Simulation summary

According to HSE06, tetragonal Nb1 Pd2 Zr3 in P4/mmm has a density of states within about 0.2 eV of the Fermi energy of 0.782 states/eV per atom, a second-order elastic constant C11 of 126.8 GPa, a second-order elastic constant C12 of 146.4 GPa, a second-order elastic constant C13 of 127.0 GPa, a second-order elastic constant C33 of 132.1 GPa and a second-order elastic constant C44 of 42.20 GPa.

At the HSE06 level, Cr2AlC in R3m shows a density of states within about 0.2 eV of the Fermi energy of 0.335 states/eV per atom and a mean Fermi speed of 4.033 10⁵ m/s.

According to r2SCAN, tetragonal As1 Ba1 Mn2 P1 in I4mm has a density of states within about 0.2 eV of the Fermi energy of 0.589 states/eV per atom, a near-E_F spin polarization of -21.55 % and a largest local spin magnetic moment μ_spin of 2.197 μB.

According to LDA, a (010)-oriented orthorhombic Nb2 O8 Ru1 W1 surface in Cmmm (3.4 Å film) (remark: doubtful: a missing or small moment may come from starting with too little spin, or none) has a density of states within about 0.2 eV of the Fermi energy of 1.038 states/eV per atom.

At the PBEsol level, rhombohedral Nb3 O6 W1 in R3 shows a density of states within about 0.2 eV of the Fermi energy of 0.649 states/eV per atom.

According to SCAN+rVV10, Fe4CoSn2 in R-3m (at 3 GPa) has a density of states within about 0.2 eV of the Fermi energy of 0.453 states/eV per atom, a near-E_F spin polarization of -31.23 % and a largest local spin magnetic moment μ_spin of 2.789 μB.

At the PBEsol level, monoclinic Al1 Cu1 Y1 in C2/m shows a density of states within about 0.2 eV of the Fermi energy of 0.644 states/eV per atom, a Hill shear modulus of 43.51 GPa, a VRH-averaged elastic modulus E of 111.9 GPa, a ħω_p (directional average) of 4.033 eV, a direction-averaged ρλ of 13.21 10⁻¹⁶ Ω m² and a Poisson's ratio (Hill) of 0.286.

At the LDA level, orthorhombic Mo1 Nb1 in Cmm2 shows a density of states within about 0.2 eV of the Fermi energy of 0.673 states/eV per atom.

At the HSE06 level, tetragonal N5 Sc4 Zr1 in I4/m (-1% biaxial strain in the (100) plane) shows a density of states within about 0.2 eV of the Fermi energy of 0.121 states/eV per atom, a total energy per atom referenced to zero strain of 3.811 meV atom⁻¹ and an avg. in-plane stress (+ = tension) of -5.473 GPa.

According to PBEsol, hexagonal Fe1 Pd1 S2 in P-6m2 (-3% uniaxial strain along [0001]) (remark: doubtful) has a density of states within about 0.2 eV of the Fermi energy of 0.818 states/eV per atom, a mean Fermi speed of 2.957 10⁵ m/s, a largest local spin magnetic moment μ_spin of 0.003 μB, a total energy per atom referenced to zero strain of 14.95 meV atom⁻¹, an axial stress under uniaxial loading (tensile positive) of -11.34 GPa and a near-E_F spin polarization of -24.81 %.

At the PBEsol level, a (10-10)-oriented hexagonal Bi1 Mg5 surface in P-62m (14.4 Å film) shows a density of states within about 0.2 eV of the Fermi energy of 0.566 states/eV per atom.

At the vdW-DF2 level, Sn2TiSe6 in C2/m shows a density of states within about 0.2 eV of the Fermi energy of 0.431 states/eV per atom.

According to HISS, tetragonal Al1 Fe2 Ir2 Sn1 Ti2 in P-4m2 (-2% uniaxial strain along [110]) has a density of states within about 0.2 eV of the Fermi energy of 0.103 states/eV per atom and a near-E_F spin polarization of 97.90 %.

At the revTPSS level, tetragonal Br5 Cs2 Ir1 in P4/mmm shows a density of states within about 0.2 eV of the Fermi energy of 0.976 states/eV per atom.

According to vdW-DF-cx, CaZn2In in P4/mmm has a density of states within about 0.2 eV of the Fermi energy of 0.511 states/eV per atom, a Hill shear modulus of 31.25 GPa, a VRH-averaged elastic modulus E of 77.86 GPa, a second-order elastic constant C11 of 81.90 GPa, a second-order elastic constant C12 of 30.82 GPa and a second-order elastic constant C13 of 39.62 GPa.

At the PBEsol level, tetragonal C4 Nb4 Ti1 in I4/m (+2% uniaxial strain along [110]) shows a density of states within about 0.2 eV of the Fermi energy of 0.496 states/eV per atom, a total energy per atom referenced to zero strain of 5.850 meV atom⁻¹ and an axial stress under uniaxial loading (tensile positive) of 7.681 GPa.

At the PBEsol level, cubic Ag1 Al1 Sn1 in F-43m (on the lattice of PtAlSn) shows a density of states within about 0.2 eV of the Fermi energy of 0.285 states/eV per atom, a mean Fermi speed of 10.84 10⁵ m/s, a ħω_p (directional average) of 6.825 eV and a direction-averaged ρλ of 12.02 10⁻¹⁶ Ω m².

According to r2SCAN, a (010)-oriented monoclinic C1 Ge1 Si2 surface in Cm (5.0 Å film) has a density of states within about 0.2 eV of the Fermi energy of 0.497 states/eV per atom.

At the HISS+SOC level, Ba2CuNiGe6 in Amm2 shows a density of states within about 0.2 eV of the Fermi energy of 0.261 states/eV per atom.

At the BEEF-vdW level, ZrPd3Au2 in Cmmm shows a density of states within about 0.2 eV of the Fermi energy of 0.347 states/eV per atom.

At the PBEsol level, hexagonal P4 Ta2 V1 W1 in P-6m2 shows a density of states within about 0.2 eV of the Fermi energy of 0.355 states/eV per atom, a Hill shear modulus of 138.1 GPa, a VRH-averaged elastic modulus E of 341.9 GPa, a second-order elastic constant C11 of 323.4 GPa, a second-order elastic constant C12 of 112.5 GPa and a second-order elastic constant C13 of 173.2 GPa.

According to PBEsol, orthorhombic Ge2 Hf1 Mo1 in Imm2 has a density of states within about 0.2 eV of the Fermi energy of 0.889 states/eV per atom, a mean Fermi speed of 2.374 10⁵ m/s, a Hill shear modulus of 34.96 GPa, a VRH-averaged elastic modulus E of 97.29 GPa, a ħω_p (directional average) of 3.072 eV and a direction-averaged ρλ of 15.24 10⁻¹⁶ Ω m².

At the r2SCAN level, tetragonal ordered Hf0.2Zr0.8N in I4/mmm (+2.25% biaxial strain in the (110) plane) shows a density of states within about 0.2 eV of the Fermi energy of 0.325 states/eV per atom, a total energy per atom referenced to zero strain of 21.41 meV atom⁻¹ and an avg. in-plane stress (+ = tension) of 12.36 GPa.

At the r2SCAN level, B2 RhAl in Pm-3m (-1% biaxial strain in the (110) plane) shows a density of states within about 0.2 eV of the Fermi energy of 0.259 states/eV per atom, a mean Fermi speed of 5.905 10⁵ m/s, a total energy per atom referenced to zero strain of 3.470 meV atom⁻¹ and an avg. in-plane stress (+ = tension) of -4.330 GPa.